HfV5Mo6 (Immm)
functional: r2SCAN meta-GGA
reflectance at 450 nm: 55 %
reflectance at 550 nm: 61 %
reflectance at 633 nm: 60 %
reflectance at 650 nm: 60 %

Ta12Sn3As (Pmmm)
functional: r2SCAN meta-GGA
reflectance at 450 nm: 53 %
reflectance at 550 nm: 55 %
reflectance at 633 nm: 57 %
reflectance at 650 nm: 57 %

GeLa2NiPt6 (C2/m, No. 12)
functional: r2SCAN meta-GGA
reflectance at 450 nm: 56 %
reflectance at 550 nm: 58 %
reflectance at 633 nm: 59 %
reflectance at 650 nm: 59 %

Ca3ZnIn (Cmcm)
functional: r2SCAN meta-GGA
reflectance at 450 nm: 50 %
reflectance at 550 nm: 54 %
reflectance at 633 nm: 71 %
reflectance at 650 nm: 72 %

Ba2In3Rh2 (C2/m, No. 12)
functional: r2SCAN meta-GGA
reflectance at 450 nm: 50 %
reflectance at 550 nm: 48 %
reflectance at 633 nm: 48 %
reflectance at 650 nm: 50 %

Al6Ga3Zn2 (R-3m, No. 166)
functional: r2SCAN meta-GGA
reflectance at 450 nm: 91 %
reflectance at 550 nm: 90 %
reflectance at 633 nm: 91 %
reflectance at 650 nm: 91 %

Ir8SrY3 (R3m, No. 160)
functional: r2SCAN meta-GGA
reflectance at 450 nm: 64 %
reflectance at 550 nm: 68 %
reflectance at 633 nm: 69 %
reflectance at 650 nm: 70 %

SrRuRh2Ga4 (R-3m)
functional: r2SCAN meta-GGA
reflectance at 450 nm: 43 %
reflectance at 550 nm: 51 %
reflectance at 633 nm: 50 %
reflectance at 650 nm: 49 %